First-principles data

Q: What does r2SCAN shifted to the HSE06 gap give for tetragonal SrTiO3 (I4/mcm)?
A: The n(0) is 2.23, the ε$_{inf}$ is 4.97, the real refractive index (589 nm) is 2.32, the static electronic birefringence is 0.001, the birefringence at 589 nm is 0.001 and the Abbe number (ν$_d$) is 18.
As measured, SrTiO3 (Pm-3m) has a refractive index of 2.409 (single crystal, at 589 nm) and an electronic permittivity of 6.1 (refractive index squared). As measured, SrTiO3 (phase not stated) has a size of the birefringence of 0.001 (single crystal, 99% 18O-substituted, ferroelectric, approximate low-temperature maximum, zero field, rotating analyzer).

Task: estimate the PET-OMat-S (machine-learned potential) result for AuPdSi$_4$ (P4/mmm, tetragonal) (remark: doubtful: the cell is unstable against strain in DFT).
Answer: G$_{VRH}$ 9.15 GPa, Young's modulus (Voigt–Reuss–Hill average) 26.81 GPa, second-order elastic constant C$_{11}$ 145.8 GPa, second-order elastic constant C$_{12}$ 111.3 GPa, second-order elastic constant C$_{13}$ 116.4 GPa and second-order elastic constant C$_{33}$ 141.4 GPa

Task: estimate the r2SCAN result for Nb$_2$Ta (Cmmm, orthorhombic).
Answer: real part of the dielectric function at 633 nm -2.5 and imaginary part of the relative permittivity at 633 nm 13

Q: What does r2SCAN+U+rVV10 give for InTiSn2Cl8 (P-1)?
A: The magnetization M is 0.08 μ_B/atom.

Q: What does PBEsol give for KTe (P63/mmc) (remark: without LO-TO splitting)?
A: The highest-frequency Γ mode without LO–TO splitting is 171 cm⁻¹.

Task: estimate the r2SCAN+rVV10 with HSE06 band edges result for $\mathrm{Co_{Mg}}$ in Cd$_2$Mg$_2$SeTe$_3$ (C2, monoclinic) (in the growth that favours it most).
Answer: E$_{form}$ at the VBM (q = +2) 1.00 eV, E$_{form}$ at the VBM (q = +1) 0.51 eV, E$_{form}$ at the VBM (q = 0) 0.56 eV and E$_{form}$ at the VBM (q = -1) 2.52 eV

Task: estimate the HSE06 result for luzonite-type InGa3P4 (P-43m).
Answer: calculated bandgap energy 2.05 eV

Q: What does r2SCAN give for AgF$_6$MgNa$_2$ (P2$_1$/c, monoclinic)?
A: The Mg-site V$_{zz}$ is -1.53 ×10²¹ V/m², the Mg-site field-gradient asymmetry parameter is 0.27, the abs(C$_Q$) for Mg is 7.35 MHz and the Mg NQR frequency ν$_{NQR}$ (highest line) is 2.17 MHz.

Task: estimate the MACE-MPA-0 (machine-learned potential) result for CdLiNaO$_2$ (P3m1, trigonal) (-1.5% biaxial strain in the (11-20) plane).
Answer: volume per atom 12.7 Å³ per atom

Q: What does r2SCAN give for Mg$_8$PdZn$_3$ (P2, monoclinic)?
A: The E$_{form}$ is -0.21 eV per atom.

Q: What does r2SCAN give for BiSc$_2$Se (P6$_3$/mmc, hexagonal)?
A: The volume per atom is 24.0 Å³ per atom.

Task: estimate the r2SCAN result for Ca2Zn4Ga3Ge (P-4m2).
Answer: Zn 3d orbital occupancy per atom 9.9, Zn 3d-band center vs. E$_F$ (occupied states) -7.56 eV, Ga 4s orbital occupancy per atom 1.5, Ga 4s-band center vs. E$_F$ (occupied states) -6.38 eV, Ga 4p orbital occupancy per atom 3.2 and Ga 4p-band center vs. E$_F$ (occupied states) -2.59 eV

Q: What does r2SCAN+rVV10 shifted to the HSE06 gap give for Cs$_2$Er$_2$NpSe$_6$ (C2/m, monoclinic)?
A: The n(0) is 2.22, the ε$_{inf}$ is 4.93, the real refractive index (589 nm) is 2.36, the static electronic birefringence is 0.154, the birefringence at 589 nm is 0.224 and the lowest photon energy with direct absorption coefficient α$_{dir}$ ≥ 1 μm⁻¹ is 2.74 eV.

Q: What does r2SCAN+U give for CuF$_6$MgNi (P4$_2$nm, tetragonal)?
A: The ΔE$_{hull}$ is 24 meV atom⁻¹ and the D$_{calc}$ is 4.36 g cm⁻³.

Q: What does r2SCAN+U give for Rb3Ac3PuO8 (R-3m)?
A: The average partial charge on rubidium by Bader partitioning is 0.82 e, the average partial charge on actinium by Bader partitioning is 2.19 e, the average partial charge on plutonium by Bader partitioning is 2.36 e and the average partial charge on oxygen by Bader partitioning is -1.43 e.

Q: What does r2SCAN+rVV10 give for a film of tetragonal MgSiAs$_2$(101) on emplectite BiCuS$_2$(001)?
A: The interfacial work of separation is 0.61 J/m², the shortest nearest-neighbor distance across the interface is 2.41 Å and the dipole-induced potential shift at the interface is 0.05 eV.

Q: What does r2SCAN+rVV10 give for Fr2SnTeSe2 (C2/m)?
A: The ΔE$_{hull}$ is 0.0 meV atom⁻¹, the D$_{calc}$ is 5.48 g cm⁻³ and the formation energy with SOC is -0.996 eV per atom.

Q: What does PBEsol give for Fe$_4$Hf$_3$Nb (P4/mmm, tetragonal)?
A: The D$_{calc}$ is 12.15 g cm⁻³, the mean NN distance is 2.651 Å, the a is 3.073 Å, the cell length c is 12.32 Å and the average Nb-site bond length (8 nearest neighbors) is 2.619 Å.

Q: What does r2SCAN+rVV10 give for Cl$_4$I$_2$NbRb$_2$ (Fmmm, orthorhombic)?
A: The Rb-site V$_{zz}$ is 1.76 ×10²¹ V/m², the Rb-site field-gradient asymmetry parameter is 0.44, the abs(C$_Q$) for Rb is 5.67 MHz, the Rb NQR frequency ν$_{NQR}$ (highest line) is 2.93 MHz, the Nb-site V$_{zz}$ is -7.45 ×10²¹ V/m² and the Nb-site field-gradient asymmetry parameter is 0.97.

Task: estimate the PBEsol+SOC result for Co$_2$MnSe$_4$Zn (P$\bar{4}$2m, tetragonal) (remark: doubtful: the cells may be in different spin or electronic states, so their differences needn't come from the stated change).
Answer: magnetization M 0.87 μ_B/atom

Q: What does r2SCAN with spin–orbit coupling give for AgBaCuS$_2$ (Cmme, orthorhombic)?
A: The VB spin splitting is 0.00 meV, the linear-in-k valence-band spin-splitting parameter is 0.00 eV Å, the CB spin splitting is 0.00 meV and the conduction-band spin-splitting constant α is 0.00 eV Å.

Task: estimate the r2SCAN result for Cs$_2$F$_8$Pb$_3$ (C2/m, monoclinic).
Answer: average Bader volume per Cs atom 37.7 Å³, average Bader volume per Pb atom 23.3 Å³ and average Bader volume per F atom 18.4 Å³

Task: estimate the r2SCAN result for BiLaO$_4$ (C2/c, monoclinic).
Answer: E$_{form}$ -2.16 eV per atom

Q: What does r2SCAN give for LiNaNb$_2$O$_4$ (P$\bar{3}$m1, trigonal)?
A: The volume per atom is 10.2 Å³ per atom.